DFT results

crystal	symmetry	system	method	remark	result
monoclinic Zr5NbC6	No. 12	-	DFT (r2SCAN)	-	density 6.76 g/cc; formation energy ΔE_cp relative to the most competing phases -7 meV/atom; atomisation energy per atom 7.66 eV per atom; DOS at E_F 0.18 per eV per atom
orthorhombic Zr3PbC	No. 63	+1.6% isotropic strain within the (010) plane	DFT (PBEsol)	-	mean density of states in a window of roughly ±0.2 eV centred on E_F 0.523 states/eV per atom; energy difference ΔE with respect to the unstrained lattice 5.841 meV/atom; average in-plane stress (σ_xx + σ_yy)/2 (tensile > 0) 3.048 GPa
monoclinic MgCuMo2O8	No. 3	-	DFT (r2SCAN)	-	enthalpy of formation -2.10 eV per atom
tetragonal Na3Tl5	No. 139	-	DFT (r2SCAN)	-	thallium 6s density of states at the Fermi energy per eV per thallium atom 0.074; thallium 6p density of states at the Fermi energy per eV per thallium atom 0.61
RbDyZnTe3	Cmcm	-	r2SCAN+rVV10	-	elastic stiffness C44 4.1 GPa; elastic stiffness C55 19.8 GPa; elastic stiffness C66 17.1 GPa
orthorhombic K2TiO3	No. 63	substitutional chromium impurity at the titanium site	r2SCAN with HSE06 band edges	-	ZPL (e⁻ capture at q = +1) 2.63 eV; Franck–Condon shift for electron capture at charge +1 1.18 eV; mean phonon energy of the q → q − 1 electron-capture transition with q = +1 78 meV; lower-bound estimate of the Huang–Rhys parameter S for electron trapping in charge state +1 15.1; classical electron capture barrier ΔE_b (initial charge +1) 0.44 eV; luminescence peak if a centre of charge +1 captures an electron radiatively 1.45 eV
PtSn (10-10)/rhombohedral InSe (0001) interface	-	-	r2SCAN+rVV10 with HSE06 band edges	this method failed a lab check: a barrier's change between two metals on one substrate	Schottky barrier to the conduction band -0.0825 eV; Schottky barrier to the valence band 1.21 eV
NiPdAl	P4/mbm	1 + 1 superlattice	DFT (PBEsol)	-	atomic volume 13.3 Å3/atom
tetragonal ordered In0.75Ga0.25Sb	No. 121	-	DFT (LDA)	-	atomic volume 31.7 Å3/atom
monoclinic ordered K1.5Na0.5AgSb	No. 6	-	r2SCAN+rVV10	-	mean Bader atomic volume of potassium 23.3 Å³; mean Bader atomic volume of sodium 12.6 Å³; mean Bader atomic volume of silver 32.7 Å³; mean Bader atomic volume of antimony 52.2 Å³
monoclinic MgGa2GeN4	No. 7	-	DFT (r2SCAN)	-	net magnetization 0.00 μ_B/atom
rhombohedral LiAg2AsBr6	No. 146	-	hybrid DFT (HSE06)	-	calculated electronic band gap 3.02 eV
PbBrI	R-3m	-2% biaxial strain in the (0001) plane	PET-OMAD-S+D3(BJ) (machine-learned potential)	-	lowest optical-branch frequency at the BZ center (negative for an imaginary mode) 19.06 cm⁻¹
V2SiO5	Fddd	-	hybrid DFT (HSE06)	-	calculated direct band gap 3.09 eV
antiperovskite Ni3InN	-	-	DFT (PBEsol)	-	lowest optical-branch frequency at the BZ center (negative for an imaginary mode) 117.8 cm⁻¹
orthorhombic CuZn2F6	No. 58	-	r2SCAN+U	-	enthalpy of formation -2.33 eV per atom